Simulation summary

With GGA-PBEsol, we obtain for Sc$_{2}$La$_{2}$N$_{2}$O$_{3}$ (Cm) a unit-cell volume of 277.5 Å³ and a number of formula units Z of 2.
With r²SCAN, we obtain for Ni$_{25}$Pr$_{4}$ (R$\bar{3}$m) a cell volume (hexagonal axes, Z = 3) of 1148 Å³.
Calculations on La$_{4}$Se$_{4}$I (I4/m) with r²SCAN yield a conventional cell volume of 586.3 Å³ and a number of formula units Z of 2.
Calculations on ScPSe$_{4}$ (P$\bar{1}$) with r2SCAN+rVV10 yield a cell volume V (Z = 2) of 302.5 Å³ and a volume per atom of 25.21 Å³.